DFT results

1. PbGeSn₂S₃Se (#6): PBEsol shear modulus (Hill average) 19.19 GPa, Young's modulus (Hill average) 50.64 GPa, highest zone-centre vibration of the computed cell 226.8 cm⁻¹, energy of mixing from Pb2Sn2S3Se and Ge2Sn2S3Se in the Pm structure 16.25 meV/atom, Poisson's ratio (Hill average) 0.319, longitudinal speed of sound in a polycrystal 3.494 km/s
2. elpasolite cesium sodium indium chloride: PBEsol+U+D3(BJ) shear modulus (Hill average) 14.43 GPa, Young's modulus (Hill average) 36.49 GPa, elastic constant C11 53.00 GPa, elastic constant C12 12.18 GPa, elastic constant C44 11.41 GPa
3. ordered Sn₀.₅Ge₀.₅O₂ (#82): vdW-DF2 shear modulus (Hill average) 8.28 GPa, Young's modulus (Hill average) 21.82 GPa, elastic constant C11 38.28 GPa, elastic constant C12 3.80 GPa, elastic constant C13 17.86 GPa
4. KNa2TlBr3Cl (Pm): PBEsol shear modulus (Hill average) 9.53 GPa, Young's modulus (Hill average) 24.68 GPa, highest zone-centre vibration of the computed cell 170.9 cm⁻¹, energy of mixing from KNa2TlCl4 and KNa2TlBr4 in the P2/m structure 4.263 meV/atom, Poisson's ratio (Hill average) 0.294, longitudinal speed of sound in a polycrystal 2.867 km/s
5. fluorite-type cobalt disilicide (#225): r²SCAN shear modulus (Hill average) 86.41 GPa, Young's modulus (Hill average) 226.6 GPa, elastic constant C11 279.9 GPa, elastic constant C12 160.5 GPa, elastic constant C44 110.7 GPa, Poisson's ratio (Hill average) 0.311 [measured: Young's modulus 160 GPa, C11 225 GPa (single crystal, 298 K, ultrasonic), C12 138 GPa (single crystal, 298 K, ultrasonic), C44 84 GPa (single crystal, 298 K, ultrasonic)]
6. SrCuP (#187): HSE12 shear modulus (Hill average) 48.66 GPa, Young's modulus (Hill average) 117.9 GPa, elastic constant C11 162.7 GPa, elastic constant C12 39.76 GPa, elastic constant C13 23.27 GPa, elastic constant C33 124.2 GPa
7. BaRuCoO₆ (#162): PET-OMat-S (machine-learned potential) shear modulus (Hill average) 26.16 GPa, Young's modulus (Hill average) 70.55 GPa, elastic constant C11 171.7 GPa, elastic constant C12 97.83 GPa, elastic constant C13 39.43 GPa, elastic constant C33 81.05 GPa
8. SrPdFeAl₅ (#44): PET-OMat-S (machine-learned potential) shear modulus (Hill average) 37.31 GPa, Young's modulus (Hill average) 94.11 GPa, Poisson's ratio (Hill average) 0.261, longitudinal speed of sound in a polycrystal 5.199 km/s, transverse speed of sound in a polycrystal 2.955 km/s, elastic Debye temperature 368.5 K